Simulation summary

r²SCAN predicts that orthorhombic Pd₂SmSi (Pnma) (remark: metallic, and in good metals electrons carry most of the heat) has a Pugh's ratio B/G of 2.82, a compressional wave velocity of 4.62 km s⁻¹, a shear wave velocity of 2.27 km s⁻¹, a mean acoustic wave velocity of 2.54 km s⁻¹, a θD of 289 K and a κph,min of 0.74 W/(m·K).
r2SCAN+rVV10 gives rock-salt ErAs(100) on top of defect chalcopyrite ZnIn₂Te₄(100) a smallest cross-interface atomic separation of 2.65 Å and a dipole potential step across the interface of -0.86 eV.
r²SCAN gives hexagonal AlGaZn₂Zr₂ (P6̄m2) an average interband dielectric loss factor ε″ over the 800–2500 nm band of 20.
PET-MAD-S 1.6 (machine-learned potential) predicts that monoclinic AlInCaCl₄F₂ (C2) has a cell volume per atom of 24.6 Å3/atom.
rMS-RPBEl gives monoclinic Ti₂PdTe₄ (C2/m) a computed electronic band gap of 0.00 eV.
r2SCAN+rVV10 gives monoclinic Sb₄As₂Se₃ (C2/m) a D(EF) with spin-orbit interaction of 0.04 per eV per atom.
r²SCAN predicts that tetragonal Ga₅NiFe₄ (P4/mmm) has an average DOS within approximately ±0.2 eV of the Fermi level of 0.808 states/eV per atom, a spin polarization near the Fermi level of -59.82 % and a max. atomic spin moment ms of 2.300 μ_B.
r2SCAN+rVV10 predicts that monoclinic BiAuY₄Se₂ (P2/m) has a formation energy per atom of -1.48 eV atom⁻¹.